Calculated properties

## ordered BeSn0.5Si0.5As2 in I-4, hole-type charge carriers
HSE06 + spin-orbit coupling results
S (300 K, doping 1e+18 cm⁻³): 358 μV K⁻¹
S (300 K, doping 1e+19 cm⁻³): 195 μV K⁻¹
S (300 K, doping 1e+20 cm⁻³): 95 μV K⁻¹
S (300 K, doping 1e+21 cm⁻³): 34 μV K⁻¹

## Pt5InP in P4/mmm, hole-type charge carriers
HSE06 + spin-orbit coupling results
S (300 K, doping 1e+18 cm⁻³): -1 μV K⁻¹
S (300 K, doping 1e+19 cm⁻³): -1 μV K⁻¹
S (300 K, doping 1e+20 cm⁻³): -1 μV K⁻¹
S (300 K, doping 1e+21 cm⁻³): 3 μV K⁻¹

## ordered CuAlTe0.5Se1.5 in C2, electron carriers
r2SCAN + spin-orbit coupling results
S (300 K, doping 1e+18 cm⁻³): -267 μV K⁻¹
S (300 K, doping 1e+19 cm⁻³): -103 μV K⁻¹
S (300 K, doping 1e+20 cm⁻³): -29 μV K⁻¹

## RbTmS2 in R-3m, hole-type charge carriers
HSE06 results
S (300 K, doping 1e+18 cm⁻³): 564 μV K⁻¹
S (300 K, doping 1e+19 cm⁻³): 367 μV K⁻¹
S (300 K, doping 1e+20 cm⁻³): 182 μV K⁻¹
S (300 K, doping 1e+21 cm⁻³): 41 μV K⁻¹

## ordered CaHf0.5Zr0.5O3 in P21/c, hole-type charge carriers
r2SCAN + spin-orbit coupling results
S (300 K, doping 1e+18 cm⁻³): 622 μV K⁻¹
S (300 K, doping 1e+19 cm⁻³): 425 μV K⁻¹
S (300 K, doping 1e+20 cm⁻³): 243 μV K⁻¹
S (300 K, doping 1e+21 cm⁻³): 113 μV K⁻¹

## calcite calcium carbonate, electron carriers
HSE06 + spin-orbit coupling results
S (300 K, doping 1e+18 cm⁻³): -623 μV K⁻¹
S (300 K, doping 1e+19 cm⁻³): -426 μV K⁻¹
S (300 K, doping 1e+20 cm⁻³): -236 μV K⁻¹
S (300 K, doping 1e+21 cm⁻³): -101 μV K⁻¹

## Pd3P2S8 (palladium thiophosphate) in P-3m1, hole-type charge carriers
r2SCAN + spin-orbit coupling results
S (300 K, doping 1e+18 cm⁻³): 561 μV K⁻¹
S (300 K, doping 1e+19 cm⁻³): 365 μV K⁻¹
S (300 K, doping 1e+20 cm⁻³): 188 μV K⁻¹
S (300 K, doping 1e+21 cm⁻³): 78 μV K⁻¹

## In2Te5 (diindium pentatelluride) in I4/m, hole-type charge carriers
r2SCAN + spin-orbit coupling results
remark: The undoped crystal's own electrons and holes change the coefficient by 10 μV/K or more up to 10¹⁸ per cm³ at 900 K, and the second set's often at heavier doping and lower temperature too. Those values hang on the gap, and on giving electrons and holes the same relaxation time. r2SCAN usually makes a gap too narrow. HSE06 gives these bands a gap of 1.45 eV
S (300 K, doping 1e+18 cm⁻³): 598 μV K⁻¹
S (300 K, doping 1e+19 cm⁻³): 401 μV K⁻¹
S (300 K, doping 1e+20 cm⁻³): 212 μV K⁻¹
S (300 K, doping 1e+21 cm⁻³): 57 μV K⁻¹